First-principles data

| compound | space group | system | theory | remark | number of unpaired spins in charge state 0 | number of unpaired spins in charge state -1 |
|---|---|---|---|---|---|---|
| Ba2InGaO5 | Imma, #74 | substitutional magnesium impurity at the indium site | r2SCAN with HSE06 band edges | further charges may be stable | 1 | 0.00 |